Calculations on TbRu2CP in Cmcm, orthorhombic with r²SCAN yield a colour CIELAB (L*) of 75, a colour CIELAB (a*) of 0.00, a colour CIELAB (b*) of 0.00 and a colour CIELAB (C*) of 0.00.